Calculated properties

With DFT-LDA, we obtain for hexagonal Al3InSe4 (space group #186) a unit cell volume of 400.3 Å³, a number of formula units Z of 2 and a volume per atom of 25.02 Å³.